DFT results

At the GGA-PBEsol level, ordered Hf$_{0.75}$Zr$_{0.25}$ (Pm$\bar{3}$m) shows a lowest ω$_{opt}$(Γ) (< 0 if imaginary) of 87.73 1/cm, an electron-phonon interaction constant lambda of 1.120 and an electron MFP at 300 K of 2.199 nm.

At the r²SCAN level, LiAgPuO4 (Imma) shows an energy separation to the next valence band of the same spin of 0.08 eV.

At the HSE level, InPu$_2$Cl$_6$ (P$\bar{3}$1m) shows a computed band-gap energy of 0.68 eV.

At the r²SCAN level, Mo2As3 (C2/m) (-1% uniaxial strain along [001]) shows a longest As–neighbour distance in the first coordination sphere of 2.600 Å and an average Poisson strain of 0.248 %.

According to r²SCAN, Y$_2$CoAl (P4/mmm) has an average volume of yttrium atoms by Bader partitioning of 16.8 Å³, an average volume of cobalt atoms by Bader partitioning of 24.5 Å³ and an average volume of aluminum atoms by Bader partitioning of 29.0 Å³.

At the r²SCAN level, ordered HgS$_{0.5}$Se$_{0.5}$ (P$\bar{4}$m2) shows a lowest ω$_{opt}$(Γ) (< 0 if imaginary) of 15.09 1/cm.

At the PET-OMAD-S (machine-learned potential) level, YAu$_2$Zn$_5$ (Immm) (ε$_{biax}$ = +0.75% in the (001) plane) shows a volume per atom of 17.4 Å³/atom.

At the r2SCAN+U level, NaYbMnO$_3$ (Cmcm) shows a hole DOS mass m$_{dh}$ of 7.7 m_e, an effective density of states in the valence band at 300 K of 5.4e+20 cm^-3 and an energy separation to the next valence band of the same spin of 0.00 eV.